Simulation summary

Task: estimate the r2SCAN result for Co3B (Pnma).
Answer: ρ_calc 8.43 g/cm^3, energy above the convex hull of competing phases 36 meV/atom, cohesive energy per atom 5.20 eV atom⁻¹ and Fermi-level density of states 0.78 per eV per atom
In the lab, it shows a density of 8.13 g/cm³ (orthorhombic, theoretical density).

Task: estimate the r2SCAN result for SmAu4In (F-43m).
Answer: ρ_calc 14.21 g/cm^3 and Fermi-level density of states 0.106 per eV per atom

Task: estimate the r2SCAN result for Heusler LiNi2Ge.
Answer: ρ_calc 7.38 g/cm^3, cohesive energy per atom 4.01 eV atom⁻¹ and Fermi-level density of states 0.59 per eV per atom

Q: What does r2SCAN give for NaB2AsO6 (P1)?
A: The ρ_calc is 3.13 g/cm^3, the energy above the convex hull of competing phases is 34 meV/atom and the cohesive energy per atom is 5.41 eV atom⁻¹.

Task: estimate the r2SCAN result for RbAuO (#139).
Answer: ρ_calc 6.86 g/cm^3, energy above the convex hull of competing phases -83 meV/atom and cohesive energy per atom 3.27 eV atom⁻¹

Task: estimate the r2SCAN result for double perovskite Ba2MgWO6 (Fm-3m).
Answer: ρ_calc 7.21 g/cm^3, energy above the convex hull of competing phases -54 meV/atom and cohesive energy per atom 6.08 eV atom⁻¹

Task: estimate the r2SCAN result for cesium selenite (Cs2SeO3) (#62).
Answer: ρ_calc 4.34 g/cm^3, energy above the convex hull of competing phases -60 meV/atom and cohesive energy per atom 3.66 eV atom⁻¹

Q: What does r2SCAN+rVV10 give for cadmium silicon phosphide (CdSiP2) (#26)?
A: The ρ_calc is 3.98 g/cm^3, the energy above the convex hull of competing phases is 55 meV/atom and the cohesive energy per atom is 3.53 eV atom⁻¹.
In experiments on CdSiP2 (chalcopyrite, I-42d), the density is 4 g/cm³.

Task: estimate the PBE result for half-Heusler DyPdSb.
Answer: ρ_calc 9.04 g/cm^3 and energy above the convex hull of competing phases -153 meV/atom

Q: What does r2SCAN give for potassium lutetium tetrafluoride (KLuF4) (#63)?
A: The ρ_calc is 4.36 g/cm^3, the energy above the convex hull of competing phases is 75 meV/atom and the cohesive energy per atom is 5.34 eV atom⁻¹.
When KLuF4 (phase not stated) is measured, the density is 5.2 g/cm³.

Task: estimate the r2SCAN+rVV10 result for BaMnSbF (#129).
Answer: ρ_calc 5.72 g/cm^3, energy above the convex hull of competing phases -54 meV/atom and cohesive energy per atom 4.44 eV atom⁻¹

Task: estimate the r2SCAN result for La3Cu4Sn4 (#71).
Answer: ρ_calc 7.55 g/cm^3, energy above the convex hull of competing phases 7 meV/atom, cohesive energy per atom 4.26 eV atom⁻¹ and Fermi-level density of states 0.25 per eV per atom

Task: estimate the r2SCAN+rVV10 result for hexagonal antiperovskite Ba3BiN.
Answer: ρ_calc 6.30 g/cm^3 and cohesive energy per atom 3.89 eV atom⁻¹

Task: estimate the r2SCAN result for Gd6GaSn (#225).
Answer: ρ_calc 8.38 g/cm^3, energy above the convex hull of competing phases 32 meV/atom, cohesive energy per atom 4.20 eV atom⁻¹ and Fermi-level density of states 0.58 per eV per atom

Q: What does PBE give for PdTa2Se6 (#12)?
A: The ρ_calc is 6.75 g/cm^3, the energy above the convex hull of competing phases is -16 meV/atom, the cohesive energy per atom is 4.67 eV atom⁻¹ and the Fermi-level density of states is 0.16 per eV per atom.

Task: estimate the r2SCAN+U result for WMoF6 (P4/mmm).
Answer: ρ_calc 4.67 g/cm^3